Si$_{2}$(CN$_{2}$)N$_{2}$ [No. 32]
functional: r²SCAN+rVV10
total magnetic moment: 0.00 μB per formula unit

Na3InSnVO6 [C2]
functional: r²SCAN+U
net magnetic moment: 0.00 μB/formula unit

RuBrF$_{3}$ [No. 65]
functional: r²SCAN+rVV10
net moment: 0.00 μB/formula unit

TiNi$_{9}$As$_{2}$ [No. 123]
functional: r2SCAN
magnetic moment: 0.88 μB per formula unit

Ge$_{5}$Si$_{3}$ [No. 215]
functional: r2SCAN
net moment: 0.00 μB per formula unit

Ti3ReS8 [P-6m2, hexagonal]
functional: PBE+D3(BJ)
magnetic moment per formula unit: 0.15 μB

Zn$_{6}$Fe$_{10}$S$_{21}$ [No. 8]
functional: r2SCAN
magnetic moment: 0.00 μB/formula unit

ErSBr [No. 59]
functional: HSE06+D3(BJ)
remark: another spin order may be lower
magnetic moment per formula unit: 3.0 μB